Calculated properties

Task: estimate the PET-MAD-S 1.6 (machine-learned potential) result for Cd2HgS2Se (Imm2).
Answer: cell volume 320.9 Å³ and number of atoms in the cell 12

Task: estimate the DFT (r2SCAN) result for La2FePd6 (Fm-3m).
Answer: cell volume 685.1 Å³ and number of atoms in the cell 36

Q: What does DFT (LDA) give for Li2BaTe2 (P-3m1)?
A: The cell volume (Z = 1) is 145.7 Å³.

Task: estimate the DFT-PBE result for TiMnN (I-4m2).
Answer: cell volume 139.6 Å³ and number of atoms in the cell 12

Task: estimate the DFT (r2SCAN) result for YPdAl2 (Cmcm).
Answer: cell volume 304.3 Å³ and number of formula units Z 4

Q: What does DFT-PBE give for epsilon-TiH2 (I4/mmm)?
A: The cell volume is 43.31 Å³ and the number of atoms in the cell is 6.

Task: estimate the r2SCAN+rVV10 result for Al5Se8 (F-43m).
Answer: cell volume 1124 Å³, number of atoms in the cell 52 and volume per atom 21.61 Å³

Task: estimate the DFT-PBEsol result for TaNb3Se8 (P2/m).
Answer: cell volume (12 atoms) 255.0 Å³

Q: What does DFT (r2SCAN) give for Np2GeSe (R-3m)?
A: The cell volume (hexagonal axes, Z = 3) is 323.6 Å³ and the volume per atom is 26.97 Å³.

Task: estimate the DFT (r2SCAN) result for Sm3Ir3Zn (Cmcm).
Answer: cell volume 596.1 Å³, number of formula units Z 4 and volume per atom 21.29 Å³

Task: estimate the HSEsol result for CdAsP (Pna2_1).
Answer: cell volume 294.5 Å³ and number of atoms in the cell 12

Q: What does DFT (r2SCAN) give for La4Al3Sn (Pmm2)?
A: The cell volume is 244.9 Å³, the number of formula units Z is 1 and the volume per atom is 30.61 Å³.

Task: estimate the hybrid DFT (HSE06) result for In26RuN27 (F-43m).
Answer: cell volume 3329 Å³, number of atoms in the cell 216 and volume per atom 15.41 Å³

Task: estimate the DFT (r2SCAN) result for KPd2Se3 (R-3m).
Answer: cell volume (hexagonal axes, Z = 6) 918.0 Å³

Task: estimate the DFT (r2SCAN) result for Ba2GaBi (Amm2).
Answer: cell volume 309.5 Å³ and number of atoms in the cell 8

Q: What does r2SCAN+rVV10 give for ErMoO4Cl (C2/m)?
A: The cell volume (Z = 4) is 464.5 Å³.